Computed values

Ce2Sm2C2I2Br3 (C2/m) by r2SCAN+rVV10 => formation energy relative to the convex hull 0.0 meV per atom, density of states at the Fermi energy 0.18 per eV per atom, bare linear specific-heat coefficient γb 4.7 mJ/(mol K²), mass per unit volume 5.85 g/cc, total magnetization excluding the 4f moments of samarium 2.14 μB per formula unit, heat of formation with spin-orbit effects included -1.490 eV/atom
hexagonal Ge₂Sb₂Te₅ (P3̄m1) by r2SCAN+rVV10 => formation energy relative to the convex hull 29 meV per atom, E_coh 2.99 eV/atom, density of states at the Fermi energy 0.06 per eV per atom, bare linear specific-heat coefficient γb 1.26 mJ/(mol K²), mass per unit volume 6.27 g/cc, heat of formation with spin-orbit effects included -0.070 eV/atom [expt.: density = 6.35 g/cm³ (trigonal, single crystal, X-ray density), formation enthalpy = -96.16 kJ/mol, or -0.1107 eV/atom (layered tetradymite-like, 298 K, silver-saturated, extrapolated from 455-505 K, EMF of galvanic cells)]
tetragonal InPd₆Zr (P4/mmm) by DFT-r2SCAN => formation energy relative to the convex hull 0.0 meV per atom, E_coh 4.79 eV/atom, density of states at the Fermi energy 0.20 per eV per atom, bare linear specific-heat coefficient γb 3.68 mJ/(mol K²), mass per unit volume 10.96 g/cc
tetragonal AlPd₆Te (P4/mmm) by DFT-r2SCAN => formation energy relative to the convex hull 64 meV per atom, E_coh 4.21 eV/atom, density of states at the Fermi energy 0.46 per eV per atom, bare linear specific-heat coefficient γb 8.64 mJ/(mol K²), mass per unit volume 10.55 g/cc, heat of formation with spin-orbit effects included -0.396 eV/atom